Computed values

Al2Ge4O11 (P-1) by r2SCAN+rVV10 → ρ 3.79 g cm⁻³, ΔE vs. competing phases 114 meV atom⁻¹, E_coh 5.46 eV atom⁻¹
Zr2AgSi (P-1) by DFT-r2SCAN → ρ 6.96 g cm⁻³, ΔE vs. competing phases 34 meV atom⁻¹, E_coh 5.32 eV atom⁻¹, D(E_F) 0.44 per eV per atom
platinum pernitride (Pa-3), (001) plane strained biaxially by -0.8% by DFT-HSE06 → ρ 13.73 g cm⁻³, average distance from each atom to its closest neighbor 1.625 Å, shortest center-to-vertex distance in the Pt coordination polyhedron 2.050 Å, maximum first-shell bond length around platinum 2.065 Å, strain along the (001) plane normal 0.200 %
Rb2In3Re5O20 (I-4) by DFT-r2SCAN → ρ 5.41 g cm⁻³, ΔE vs. competing phases 117 meV atom⁻¹, E_coh 5.21 eV atom⁻¹
La2PtTe (R-3m) by DFT-r2SCAN → ρ 7.972 g cm⁻³, average distance from each atom to its closest neighbor 3.079 Å, a 4.318 Å, c-axis lattice parameter 23.23 Å, average of the 6 shortest interatomic distances from the Te site 3.336 Å
SrWON2 (Pna21) by rev-vdW-DF2 → ρ 8.07 g cm⁻³
PdGe2 (Pnnm) by DFT-r2SCAN → ρ 7.92 g cm⁻³, ΔE vs. competing phases 103 meV atom⁻¹, E_coh 4.13 eV atom⁻¹, D(E_F) 0.34 per eV per atom
B5N4As (I-4) by DFT-r2SCAN → ρ 4.231 g cm⁻³, average distance from each atom to its closest neighbor 1.630 Å, a 6.126 Å, c-axis lattice parameter 3.870 Å, average of the 4 shortest interatomic distances from the As site 1.906 Å
ZrAuGe2 (P4/nmm) by DFT-r2SCAN → ρ 9.92 g cm⁻³
La2GeRuO8 (C2) by DFT-r2SCAN → ρ 5.99 g cm⁻³
Sr2IrPt3Sb4 (P-4m2) by DFT-r2SCAN → ρ 10.3 g cm⁻³
amorphous Al54Mg24Si17B5 oxide by r2SCAN+rVV10 (remark: a learned potential made the glass) → mass density 2.92 g cm⁻³
Ba2HfZrO6 (Fm-3m), (001) plane strained biaxially by -1% by DFT-r2SCAN → ρ 7.362 g cm⁻³, average distance from each atom to its closest neighbor 2.242 Å, shortest center-to-vertex distance in the Zr coordination polyhedron 2.083 Å, maximum first-shell bond length around zirconium 2.117 Å, strain along the (001) plane normal 0.540 %
Ba3AlAs3 (Cmce) by r2SCAN+rVV10 → ρ 4.86 g cm⁻³, ΔE vs. competing phases -43 meV atom⁻¹, E_coh 4.09 eV atom⁻¹ [experimental value: density 4.87 g/cm³ (orthorhombic, 200 K, from X-ray cell)]
MoWIr4In2 (P4/mmm) by DFT-r2SCAN → ρ 16.73 g cm⁻³, average distance from each atom to its closest neighbor 2.753 Å, a 4.065 Å, c-axis lattice parameter 7.679 Å, average of the 12 shortest interatomic distances from the In site 2.880 Å
NbVP4 (Cm) by DFT-r2SCAN → ρ 4.97 g cm⁻³, ΔE vs. competing phases 29 meV atom⁻¹, E_coh 4.80 eV atom⁻¹, D(E_F) 0.06 per eV per atom
K3BiTe3 (P213) by r2SCAN+rVV10 → ρ 4.34 g cm⁻³, ΔE vs. competing phases -13 meV atom⁻¹, E_coh 2.78 eV atom⁻¹
ZrPdNiSi2 (I-4m2) by DFT-r2SCAN → ρ 7.061 g cm⁻³, average distance from each atom to its closest neighbor 2.445 Å, a 3.826 Å, c-axis lattice parameter 10.04 Å, average of the 4 shortest interatomic distances from the Pd site 2.349 Å
Ni2BiTe (P-6m2) by r2SCAN+rVV10 → ρ 10.22 g cm⁻³, ΔE vs. competing phases 26 meV atom⁻¹, E_coh 3.82 eV atom⁻¹, D(E_F) 0.62 per eV per atom
BaCaS2 (P4/n) by DFT-r2SCAN → ρ 3.53 g cm⁻³, ΔE vs. competing phases 90 meV atom⁻¹, E_coh 4.86 eV atom⁻¹
Pt2ZnAl (I4/mmm) by DFT-r2SCAN → ρ 14.11 g cm⁻³, ΔE vs. competing phases 27 meV atom⁻¹, E_coh 4.96 eV atom⁻¹, D(E_F) 0.20 per eV per atom
Hf6Zn6N (Fd-3m) by r2SCAN+rVV10 → ρ 11.78 g cm⁻³, ΔE vs. competing phases -8 meV atom⁻¹, E_coh 4.81 eV atom⁻¹, D(E_F) 0.80 per eV per atom
AgHP2O6 (C2/c) by r2SCAN+rVV10 → ρ 3.81 g cm⁻³
calcium scandate (Pnma) by DFT-r2SCAN → ρ 3.92 g cm⁻³, ΔE vs. competing phases -17 meV atom⁻¹, E_coh 6.76 eV atom⁻¹ [experimental value: density 3.89 g/cm³]